We ran r²SCAN on trigonal Ag2Al2CaMg in P-3m1, no. 164 and found that its unit cell volume (Z = 1) is 125.6 Å³.

When β-Ge3N4 in P63/m is calculated with SevenNet-l3i5 (machine-learned potential), the unit cell volume (14 atoms) is 177.7 Å³.

We ran r²SCAN on Na2Mg(CO3)2 in R-3 and found that its volume of the unit cell (hexagonal axes) is 341.9 Å³, its number of atoms in the cell is 33 and its volume per atom is 10.36 Å³.

When tetragonal Co6InNi in P4/mmm, no. 123 is calculated with GGA-PBEsol, the unit cell volume is 91.61 Å³, the number of formula units Z is 1 and the volume per atom is 11.45 Å³.